Ag2BiGeTe4 (space group I-42m) by r2SCAN+rVV10 → plasma frequency ωp 2.50 eV, √⟨v_F²⟩ 5.23 ×10⁵ m/s, ρ0 × λ 42.4 ×10⁻¹⁶ Ω m², lowest plasma frequency ωp 0.77 eV, Drude plasma energy (maximum over directions) 3.02 eV, best-axis ρλ 29.3 ×10⁻¹⁶ Ω m²
tetragonal CoRhSc₂Te₂ (space group P-4m2, No. 115) by r²SCAN → density 7.22 g/cm3, energy relative to competing phases 106 meV/atom, E_coh 4.77 eV per atom
Pt3In2Ge (space group Cmcm) by r²SCAN → volume-normalised absorption cross-section of a small spherical particle in water over 400–700 nm 17 μm²/μm³, volume-normalised absorption cross-section of a small spherical particle in water over 700–1350 nm 6.2 μm²/μm³
orthorhombic Ba₃Ge₄Pt₄ (space group Immm, No. 71) by r²SCAN → E_form -0.83 eV per atom
orthorhombic Ag₅La₆Sc (space group Cmmm, No. 65) by r²SCAN → D(EF) 0.76 per eV per atom
orthorhombic gadolinium orthoferrite (space group Pnma, No. 62) by r2SCAN+D4 (remark: with HSE06's ε∞) → ω_max(Γ) with LO-TO splitting 671 cm-1
Nd3FeO6 (space group Cmc21) by r2SCAN+U → average Bader volume of Nd 16.7 Å3, average Bader volume of Fe 10.3 Å3, average Bader volume of O 15.0 Å3
monoclinic Cu₂KMg₂O₁₂V₃ (space group C2/c, No. 15) by r2SCAN shifted to the HSE06 gap → static index of refraction (electronic only) 1.96, electronic part of the relative permittivity (εel) 3.83, index of refraction n for 589 nm light 2.01, double refraction at long wavelengths 0.110, optical anisotropy Δn (589 nm) 0.125, Abbe number 27
rhombohedral InGaZnO₄(11-20) grown on rhombohedral LiCoO₂(0001) by r2SCAN+rVV10 with HSE06 band edges → valence-band edge of InGaZnO₄ above that of LiCoO₂ -1.00 eV, conduction-band edge of InGaZnO₄ above that of LiCoO₂ -2.26 eV
tetragonal AlRu₄Si₃ (space group I4/mmm, No. 139) by r²SCAN → Re(ε) at 633 nm 8.8, imaginary part of the relative permittivity at 633 nm 7.0
monoclinic C₁₃H₁₉NO₇ (space group P2₁, No. 4) by r2SCAN with spin–orbit coupling → magnitude of the valence-band spin splitting 0.00 meV, spin splitting of the conduction band 0.00 meV
rhombohedral Br₃Cl₃Li₈O (space group R-3m, No. 166) by r²SCAN → modulus of the bromine nuclear quadrupole coupling e²Qq/h 59.7 MHz, frequency of the uppermost Br NQR line 29.9 MHz, Vzz at the Cl nucleus 3.12 ×10²¹ V/m², quadrupole asymmetry parameter for chlorine 0.63, modulus of the chlorine nuclear quadrupole coupling e²Qq/h 6.15 MHz, frequency of the uppermost Cl NQR line 3.28 MHz
rhombohedral CaN₂Ta (space group R-3m, No. 166) by PET-MAD-S 1.6 (machine-learned potential) → lowest ω_opt(Γ) (< 0 if imaginary) 171.7 cm-1
monoclinic Li₈Mg₇NiO₁₆Rb₈ (space group Cm, No. 8) by r²SCAN → volume per atom 13.9 Å³/atom
monoclinic ordered CaHf₀.₅Zr₀.₅O₃ (space group P2₁/c, No. 14), point defect Al_Hf by r2SCAN with HSE06 band edges (remark: further charges may be stable) → trap level Et − Ev (0/-) 1.19 eV, trap depth Ec − Et (0/-) 4.67 eV
La2Ru2In (space group C2/c) by r²SCAN → ε2^inter(0.5 eV) 38, ε2^inter(0.75 eV) 32, ε2^inter(1 eV) 32, ε2^inter(1.25 eV) 31, ε2^inter(1.5 eV) 29, ε2^inter(2 eV) 25